First-principles data

When CaMg$_{2}$Bi$_{2}$ (space group P-3m1) is calculated with HSE, the ΔH$_{f}$ is -0.67 eV per atom.
When Y$_{2}$MgGeC (space group P4/mmm) is calculated with HSE, the theoretical E$_{gap}$ is 0.00 eV.
We ran HISS on TaAs (space group I4$_{1}$md) (uniaxial strain ε = +0.5% along [001]) and found that its total energy per atom referenced to zero strain is 0.314 meV atom⁻¹ and its longitudinal stress in uniaxial tension (+) or compression (−) is 1.190 GPa.
We ran r2SCAN+U on Fe4B6O12S (space group Cm) and found that its Curie-Weiss temperature θ$_{CW}$ is -102 K.
When IrGaAl (space group Pnma) is calculated with r²SCAN, the Ir 5d projected DOS at the Fermi level (states/eV per Ir atom) is 0.21, the Ga 4s projected DOS at the Fermi level (states/eV per Ga atom) is 0.017, the Ga 4p projected DOS at the Fermi level (states/eV per Ga atom) is 0.10 and the Al 3p projected DOS at the Fermi level (states/eV per Al atom) is 0.11.
When chalcopyrite CdGeP$_{2}$ (space group I-42d) (uniaxial strain ε = -0.5% along [001]) is calculated with HSE (remark: without LO-TO splitting), the ω$_{max}$(Γ) is 394 cm-1.
When the Mo$_{2}$C (110) (ζ-Fe2N structure)–Sb (0001) interface is calculated with r2SCAN+rVV10, the interfacial cleavage energy is 2.15 J/m2, the equilibrium contact angle is 0 deg and the film–substrate separation is 1.69 Å.
We ran r²SCAN on BaMn$_{2}$FeH$_{8}$ (space group P-3) and found that its cell volume per atom is 10.1 Å^3/atom.
When Sc$_{2}$S$_{3}$ (space group C2/c) (T/K = 300) is calculated with r²SCAN, the 50% thermal conductivity accumulation frequency is 61 cm-1 and the 90% thermal conductivity accumulation frequency is 170 cm-1.
We ran r²SCAN on MgZr2In3 (space group Cmmm) and found that its Zr 4d projected DOS at the Fermi level (states/eV per Zr atom) is 0.79, its In 5s projected DOS at the Fermi level (states/eV per In atom) is 0.016 and its In 5p projected DOS at the Fermi level (states/eV per In atom) is 0.19.
When Ta$_{2}$PtCu (space group Pmm2) is calculated with r²SCAN, the reflectance at a wavelength of 450 nm is 53 %, the reflectance at a wavelength of 550 nm is 50 %, the reflectance at a wavelength of 633 nm is 50 % and the reflectance at a wavelength of 650 nm is 50 %.
When Ca$_{3}$Ni$_{4}$Si$_{4}$ (space group I-43m) is calculated with r²SCAN, the incompressibility is 104 GPa.
We ran r²SCAN on NbSiO$_{4}$ (space group I4$_{1}$/amd) (T/K = 300) and found that its 50% thermal conductivity accumulation frequency is 109 cm-1 and its 90% thermal conductivity accumulation frequency is 252 cm-1.
We ran DFT-LDA on a neutral vacancy on the N sublattice (next to 4 Ge) in HfGe$_{5}$N$_{8}$ (space group R-3m) (28-atom supercell, elemental reference states) (remark: doubtful: it includes the strain energy of another functional's geometry) and found that its E$_{form}$ is 2.92 eV.
When n-type conduction in La$_{2}$Ti$_{2}$O$_{5}$Se$_{2}$ (space group C2/m) is calculated with HSE06 + SOC, the peak τ-scaled power factor σS²/τ at 300 K is 5.0 ×10¹⁰ W/(m K² s) and the peak τ-scaled power factor σS²/τ at 900 K is 25 ×10¹⁰ W/(m K² s).
When HfOs (space group Pm-3m) is calculated with r²SCAN, the modulus of elasticity in shear is 131 GPa and the Young's modulus of elasticity is 332 GPa.
When H at an interstitial site in antifluorite Mg$_{2}$Ge (space group Fm-3m) (Δμ at the growth limit of lowest defect ΔH$_{f}$) is calculated with r2SCAN with HSE06 band edges, the formation energy (E$_{F}$ = E$_{g}$/2) is 1.72 eV.
We ran r²SCAN on Sr2Au7Sn (space group P-4m2) and found that its imaginary dielectric function ε$_{2}$ (interband only) at 3 eV is 6.9 and its imaginary dielectric function ε$_{2}$ (interband only) at 5 eV is 5.9.
When Ag$_{2}$Ga$_{3}$ (space group P-3m1) is calculated with r²SCAN, the resistivity–mean free path product along the worst axis is 9.90 ×10⁻¹⁶ Ω m².
We ran r2SCAN+rVV10 on RuSnSb6 (space group C2/m) and found that its bare plasma frequency ω$_{pl}$ is 1.75 eV, its v$_{F}$,rms is 3.51 ×10⁵ m/s, its electrical resistivity times electron MFP is 64.0 ×10⁻¹⁶ Ω m², its lowest Drude plasma frequency is 1.12 eV, its maximum plasma frequency is 2.30 eV and its best-axis ρλ is 40.2 ×10⁻¹⁶ Ω m².
We ran HSEsol on CoAg$_{3}$Au$_{3}$In$_{5}$ (space group P3m1) (remark: doubtful: the run may have ended in a false, metastable or unconverged electronic or spin state) and found that its near-Fermi-level density of states (DOS, window half-width ≈ 0.4 eV) is 0.369 states/eV per atom, its spin polarization near the Fermi level is -15.56 % and its largest single-site spin moment (m$_{max}$) is 2.623 μ_B.
When SrAu2Sb2 (space group P21/m) is calculated with phonons alone in PBEsol, at 300 K, the electron MFP at 300 K is 6.3 nm.
When Mg$_{2}$CuN (space group Cmcm) is calculated with r²SCAN (remark: metallic, and in good metals electrons carry most of the heat), the ratio of bulk to shear moduli (K/G) is 1.71, the speed of sound (longitudinal) is 6.01 km/s, the transverse sound velocity is 3.44 km/s, the Debye sound velocity v$_{D}$ is 3.82 km/s, the Debye temperature (Θ$_{D}$) is 478 K and the κ$_{L}$,min is 1.3 W/m-K.
When Ca on Na's site in Na6MgS4 (space group P63mc) (site 6c at 0.47 0.53 0.33) is calculated with HSE, the trap level E$_{t}$ − E$_{v}$ (+/0) is 3.49 eV and the donor ionization energy (+/0) is 0.07 eV.